LiBrO4·H2O (No. 15)
functional: DFT-r2SCAN
electron mass parallel to the b-axis: 0.78 m₀
electron effective mass along a direction 10° from the reciprocal axis c*: 0.90 m₀
conduction-band effective mass at 10° from the a axis: 1.1 m₀

SrAu2(SO4)4 (C2/c)
functional: DFT-r2SCAN
electron effective mass along the a axis: 6.2 m₀
electron mass parallel to the b-axis: 15 m₀

Y2Ba3O5F2 (No. 139)
functional: DFT-r2SCAN
in-plane (ab) electron effective mass: 0.52 m₀
electron effective mass me* along the c direction: 0.65 m₀

LiRbCsI3 (No. 63)
functional: r2SCAN+rVV10
electron mass parallel to the b-axis: 0.34 m₀
electron effective mass along the a axis: 0.35 m₀
electron effective mass me* along the c direction: 0.35 m₀

barium orthogermanate (No. 14)
functional: DFT-r2SCAN
electron effective mass along a direction 31° from the reciprocal axis c*: 0.39 m₀
conduction-band effective mass at 31° from the a axis: 0.44 m₀
electron mass parallel to the b-axis: 0.45 m₀

C9H10BF4NO2 (No. 2)
functional: r2SCAN+rVV10
electron effective mass at 12° from [1−10]: 5.5 m₀
electron effective mass at 17° from [11−1]: 6.6 m₀
electron effective mass at 13° from [111]: 16 m₀

C14H19NO4 (No. 2)
functional: r2SCAN+rVV10
electron effective mass at 18° from [1−10]: 2.5 m₀
electron effective mass at 20° from [110]: 5.9 m₀

Ti4CeLaNa2O12 (No. 5)
functional: r2SCAN+U
electron effective mass perpendicular to the bc plane: 0.85 m₀
electron effective mass me* along the c direction: 0.98 m₀
electron mass parallel to the b-axis: 0.98 m₀

KAsP2O8 (No. 148)
functional: DFT-r2SCAN
in-plane (ab) electron effective mass: 1.2 m₀
electron effective mass me* along the c direction: 1.7 m₀

Zr2NaK3Te6 (No. 12)
functional: r2SCAN+rVV10
conduction-band effective mass at 2° from the a axis: 1.1 m₀
electron mass parallel to the b-axis: 1.8 m₀
electron effective mass along a direction 2° from the reciprocal axis c*: 2.8 m₀

PtRb2Po2 (No. 71)
functional: r2SCAN+rVV10
electron effective mass along the a axis: 0.25 m₀
electron mass parallel to the b-axis: 0.28 m₀
electron effective mass me* along the c direction: 4.9 m₀

CdZn2Se3 (Cc)
functional: r2SCAN+rVV10
electron eff. mass (4° off the (100) normal): 0.12 m₀
electron mass parallel to the b-axis: 0.12 m₀
effective mass mn* for electrons 4° away from the c axis: 0.12 m₀

RbHI (No. 12)
functional: r2SCAN+rVV10
electron eff. mass (18° off the (100) normal): 0.56 m₀
electron mass parallel to the b-axis: 0.73 m₀
effective mass mn* for electrons 18° away from the c axis: 1.8 m₀

AuCs2F6 (No. 12)
functional: DFT-r2SCAN
electron effective mass along the a axis: 7.6 m₀
electron mass parallel to the b-axis: 18 m₀

LiTlSrCl4 (P21/m)
functional: r2SCAN+rVV10
electron mass parallel to the b-axis: 0.61 m₀
effective mass mn* for electrons 5° away from the c axis: 0.95 m₀
electron eff. mass (5° off the (100) normal): 2.5 m₀

C5H5CuIN3O2 (P21/c)
functional: r2SCAN+rVV10
electron effective mass along the a axis: 13 m₀
electron mass parallel to the b-axis: 20 m₀

InZnTlCl4 (No. 11)
functional: r2SCAN+rVV10
electron mass parallel to the b-axis: 0.45 m₀
conduction-band effective mass at 14° from the a axis: 0.54 m₀
electron effective mass along a direction 14° from the reciprocal axis c*: 0.77 m₀

C16H17NO5S (No. 2)
functional: r2SCAN+rVV10
conduction-band effective mass at 10° to the b direction: 20 m₀

BiMg2Cs2P (No. 99)
functional: r2SCAN+rVV10
in-plane (ab) electron effective mass: 0.31 m₀
electron effective mass me* along the c direction: 1.3 m₀

Cd3Na4Se5 (No. 62)
functional: r2SCAN+rVV10
electron mass parallel to the b-axis: 0.16 m₀
electron effective mass me* along the c direction: 0.18 m₀
electron effective mass along the a axis: 0.19 m₀

NaOH·H2O (No. 61)
functional: r2SCAN+rVV10
electron effective mass along the a axis: 0.49 m₀
electron effective mass me* along the c direction: 0.49 m₀
electron mass parallel to the b-axis: 0.53 m₀

C5H6LiN3O3 (No. 14)
functional: r2SCAN+rVV10
electron mass parallel to the b-axis: 4.1 m₀
electron effective mass along the a axis: 27 m₀

magnesium aluminate (No. 160)
functional: DFT-r2SCAN
in-plane (ab) electron effective mass: 0.42 m₀
electron effective mass me* along the c direction: 2.9 m₀

BiSb3Te3S3 (No. 8)
functional: r2SCAN+rVV10
electron mass parallel to the b-axis: 0.15 m₀
effective mass mn* for electrons 2° away from the c axis: 0.19 m₀
electron eff. mass (2° off the (100) normal): 0.58 m₀

UAcRb2S4 (No. 10)
functional: r2SCAN+rVV10
electron mass parallel to the b-axis: 0.35 m₀
electron effective mass perpendicular to the bc plane: 0.53 m₀
electron effective mass me* along the c direction: 0.76 m₀

Y2Cs3I9 (No. 194)
functional: r2SCAN+rVV10
in-plane (ab) electron effective mass: 0.90 m₀
electron effective mass me* along the c direction: 0.94 m₀

MoLa3O7 (No. 19)
functional: r2SCAN+U
electron mass parallel to the b-axis: 2.5 m₀
electron effective mass along the a axis: 38 m₀

Mn2NaKF6 (No. 8)
functional: r2SCAN+U
effective mass mn* for electrons 18° away from the c axis: 0.55 m₀
effective mass of electrons in the plane perpendicular to that direction: 0.54 m₀

Pd3K2S4 (No. 70)
functional: DFT-r2SCAN
electron mass parallel to the b-axis: 0.81 m₀
electron effective mass me* along the c direction: 0.96 m₀
electron effective mass along the a axis: 1.9 m₀

SnK2GeBr6 (No. 146)
functional: r2SCAN+rVV10
in-plane (ab) electron effective mass: 0.63 m₀
electron effective mass me* along the c direction: 0.49 m₀

MoYO3 (No. 62)
functional: r2SCAN+U
electron effective mass me* along the c direction: 0.98 m₀
electron mass parallel to the b-axis: 1.2 m₀
electron effective mass along the a axis: 1.6 m₀

ferrous chloride (No. 12)
functional: r2SCAN+U+rVV10
electron mass parallel to the b-axis: 0.85 m₀
electron effective mass along the a axis: 6.0 m₀